## Sc2TiCN2 (I4/mmm, no. 139)
r²SCAN results
ΔH_f: -1.71 eV per atom

## BaCaZn2Pb2 (P-3m1, no. 164)
AM05 results
ΔH_f: -0.37 eV per atom